Crystal	Space group	System	Functional	Remark	Result
trigonal RbKPb2As2	P3m1	-	r²SCAN+rVV10	-	calculated spin-orbit-corrected direct band-gap energy 0.44 eV
tetragonal Ba2AuIn7	P4mm	-	r2SCAN	-	D_calc 7.30 g/cm³
L21 Co2HfSn	-	-	r2SCAN	metallic, and in good metals electrons carry most of the heat	electronic thermal conductivity at 300 K from the Wiedemann–Franz law (PBEsol) 27 W/mK; B/G 1.84; longitudinal sound velocity 5.08 km/s; transverse acoustic velocity 2.85 km/s; average speed of sound 3.17 km/s; T_Debye 383 K; amorphous limit of the lattice thermal conductivity 0.98 W/mK
monoclinic WMoO4	P2_1/c	-	r²SCAN+U	-	magnetic moment 0.67 μ_B/atom
Gd2SnI2	P-3m1	-	r²SCAN+rVV10 shifted to the HSE06 gap	-	refractive index extrapolated to infinite wavelength 3.73; electronic dielectric constant 13.9; refractive index at 589 nm 2.13; birefringence in the long-wavelength limit 1.149; Δn at 589 nm 1.515; direct optical absorption onset E_onset at 1 μm⁻¹ 0.71 eV
film of GdGaO3(100) on Gd2O3(110)	-	-	r²SCAN+rVV10	-	separation work 1.76 J/m^2; shortest interatomic distance across the interface 2.22 Å; dipole potential step across the interface 1.25 eV
ZnGa6SnN8	P-42m	-	PBEsol	doubtful	mh* (harmonic average over directions) 0.298 m_0
triclinic CuSeO3(01-1) slab	P-1	outermost layer Se (out of SeO), subsurface O, a half layer of Cu, O (out of SeO) and O, from the bulk band edges	r2SCAN	-	E_vac − E_VBM 6.17 eV
orthorhombic Ga5AlP4Sb2	Pmm2	+1.5% isotropic strain within the (001) plane	r2SCAN	-	minimum optical phonon frequency ω_min at the Γ point (imaginary modes negative) 55.28 cm-1
quadruple perovskite BiMn7O12	C2/m	-	r²SCAN+U	-	formation energy per atom -1.92 eV/atom
cubic ScPdZnSn	F-43m	-	LDA	doubtful: it includes the strain energy of another functional's geometry	formation energy per atom -0.59 eV/atom
monoclinic LiO	C2/m	-	r²SCAN+D3(BJ)	-	mean high-frequency relative permittivity 2.679; mean long-wavelength refractive index 1.637
tetragonal Ba2Rh3PdBi4	P-4m2	-	r²SCAN+rVV10	-	number of electrons in occupied 6s states per Bi atom 1.7; DOS-weighted average of E − EF over occupied Bi 6s states -11.21 eV; number of electrons in occupied 6p states per Bi atom 3.5; DOS-weighted average of E − EF over occupied Bi 6p states -3.12 eV
YSc2O4	Cmcm	-	SOGGA	-	near-Fermi-level density of states (DOS, window half-width ≈ 0.4 eV) 0.257 states/eV per atom
orthorhombic Sr2NbO3N	Cmcm	-	HSE06+SOC	-	thermopower of the undoped material at 900 K assuming DOS-proportional scattering -517 μV/K
W2Ru5Ni	Amm2	-	HSE06	without LO-TO splitting	maximum zone-center phonon frequency (no LO-TO splitting) 285 cm-1